Computed values

Q: What does r2SCAN give for the BaGe₄O₉(101̄0) surface (#150) (top layer 2 O, then BaGe₂O, from the bulk band edges)?
A: The surface ionization potential is 8.27 eV.